r2SCAN+rVV10 with HSE06 band edges run on 1L-HfS2 supported on HfSiS (remark: this method failed a lab check: a barrier's change between two contacts, against spectra) finished: Φ_Bn = 0.267 eV, Φ_Bp = 1.79 eV
LDA run on Ti2Mo2CN (space group Imm2, no. 44) finished: average DOS within approximately ±0.2 eV of the Fermi level = 0.820 states/eV per atom
r2SCAN+rVV10 run on Ca4InSnP2 (space group Amm2, no. 38) finished: DOS(E_F) = 0.26 per eV per atom
PBEsol run on InGa5Sb6 (space group P3m1, no. 156), -2% biaxial strain in the (10-10) plane finished: E_strained − E_unstrained = 7.801 meV per atom, ⟨σ_∥⟩ (tension positive) = -2.091 GPa